Calculated properties

Within r2SCAN+rVV10, (ClOF<sub>2</sub>)(AsF<sub>6</sub>) (Pna2<sub>1</sub>) is found to have an elastic shear modulus of 7 GPa and an E-modulus of 20 GPa.

Within r2SCAN with spin–orbit coupling, hole transport in BaSrHfZrO<sub>6</sub> (P2<sub>1</sub>) is found to have a thermopower at 300 K for a doping level of 1e+18 cm⁻³ of 772 μV/K, a thermopower at 300 K for a doping level of 1e+19 cm⁻³ of 574 μV/K, a thermopower at 300 K for a doping level of 1e+20 cm⁻³ of 376 μV/K and a thermopower at 300 K for a doping level of 1e+21 cm⁻³ of 182 μV/K.

Within r²SCAN, HfRhPdAg (Pmmm) is found to have a volume per atom of 16 A^3/atom.

hafnium magnesium strontium oxynitride glass (Mg/(Hf+Mg+Sr) = 0.12, Sr/(Hf+Mg+Sr) = 0.08, N/(N+O) = 0.06) was studied in r2SCAN+rVV10 (remark: a learned potential made the glass), where its κ<sub>min</sub> (Cahill-Pohl, 300 K) equals 0.91 W/(m·K), its Cahill–Pohl κ<sub>min</sub> in the high-temperature limit equals 1.0 W/(m·K), its longitudinal acoustic velocity equals 4.83 km s⁻¹ and its transverse sound velocity v<sub>t</sub> equals 2.50 km s⁻¹.